Computed values

r²SCAN gives ScHfZnGa [P4mm] a states at Fermi level with spin-orbit coupling of 0.25 per eV per atom.
MVS predicts that CaMg<sub>2</sub>P<sub>2</sub> [P-3m1] has a hole mass (harmonic mean over directions) of 0.398 m_e.
MACE-MPA-0 (machine-learned potential) gives CoPt<sub>2</sub>Ge<sub>4</sub> [C2/m] (remark: without LO-TO splitting) a highest zone-center phonon frequency of 225 cm⁻¹.
PBEsol predicts that MgZnCdHgSe<sub>4</sub> [I-4] (remark: without LO-TO splitting) has a highest zone-center phonon frequency of 273 cm⁻¹.
r²SCAN predicts that the (11-20) surface of Hf2ZrNbN4 [P-6m2] (7.7 Å film) has a mean distance to the nearest neighbour of 2.139 Å, a distance between the film's outermost nuclei of 6.312 Å and a shortest distance between two atoms of 1.999 Å.
r²SCAN with HSE06 band edges predicts that Na in an interstitial position (Na<sub>i</sub>) in carbon [Fd-3m] (in the growth that favours it most) (remark: further charges may be stable) has a formation energy with Fermi level in mid gap of 17.55 eV.
r²SCAN gives SrPdPt<sub>2</sub>Ga<sub>2</sub> [P-3m1] a mean Bader basin volume (Sr) of 18.9 Å³, a mean Bader basin volume (Pd) of 16.6 Å³, a mean Bader basin volume (Pt) of 25.6 Å³ and a mean Bader basin volume (Ga) of 14.3 Å³.
PET-OMAD-S (machine-learned potential) gives YHfCu<sub>4</sub> [P4/mmm] a bulk modulus of 110 GPa.
HISS gives ilmenite LN (+1.5% shear strain between [1-100] and [11-20]) a lowest optical phonon at the zone centre (negative if imaginary) of 174.0 cm⁻¹.
HSE06 predicts that a (11-20)-oriented MgZrSe<sub>2</sub> surface [P6<sub>3</sub>/mmc] (9.3 Å film) (remark: doubtful: the gap is so narrow that the bands may be crossed or inverted) has a computed band gap of 0.11 eV.
r²SCAN predicts that K<sub>4</sub>PbF<sub>6</sub> [R-3c] has a computed band gap of 5.30 eV.
r²SCAN+rVV10 gives C3H11N6O3PS2 [P-1] a bulk modulus of 18 GPa.
SevenNet-l3i5+D3(BJ) (machine-learned potential) gives Ba<sub>2</sub>Sr<sub>4</sub>TiO<sub>8</sub> [I4/mmm] (remark: doubtful: the cell and its end members may not have kept one structure) an energy of mixing from Sr6TiO8 and Ba6TiO8 in the Fm-3m structure of 42.43 meV/atom.
r²SCAN predicts that barium zirconium sulfide [C2/m] (remark: without LO-TO splitting) has a highest zone-center phonon frequency of 366 cm⁻¹.
r²SCAN predicts that NbAl [Cm] has a formation energy of -0.30 eV per atom.
r²SCAN+rVV10 gives CoPd<sub>3</sub>Te<sub>8</sub> [C2/m] a states at Fermi level with spin-orbit coupling of 0.36 per eV per atom.
r²SCAN+SOC predicts that ZrCo<sub>12</sub>B<sub>6</sub> [R-3m] has a spin magnetisation of 0.60 T.
r²SCAN gives MgGa<sub>2</sub> on ZnO(0001) an interface energy of -2.56 J/m².
RPA+ on HSE06's orbitals gives Ag migration by the interstitial mechanism in ZnSe (zinc-blende, charge +1) (remark: this method missed its lab check) a migration barrier (in all three dimensions) of 0.32 eV.
r²SCAN+U gives Ba<sub>2</sub>MoF<sub>8</sub> [C2/m] a Curie Weiss temperature of -0.67 K.
N12 predicts that Ga<sub>4</sub>B<sub>2</sub>As<sub>3</sub>Sb<sub>3</sub> [P3m1] (+1.5% biaxial strain in the (0001) plane) has a computed band gap of 0.00 eV.
r²SCAN predicts that LaAu<sub>2</sub>Sn<sub>2</sub> [P2<sub>1</sub>/m] has a colour CIELAB (L*) of 80, a colour CIELAB (a*) of -2, a colour CIELAB (b*) of 1 and a colour CIELAB (C*) of 2.
HSE06 predicts that a Cl substitutional on O (ClO) in thortveitite-type indium disilicate (site 2c at 0 0 0.5) (remark: further charges may be stable) has a transition level above valence band (+1/0) of 4.64 eV and a transition level below conduction band (+1/0) of 0.07 eV.
r²SCAN+SOC gives V<sub>4</sub>MnFe<sub>3</sub> [P4/mmm] a magnetic anisotropy constant of -0.12 MJ/m³, a magnetic anisotropy energy of -0.0094 meV per magnetic atom and a spin magnetisation of 0.29 T.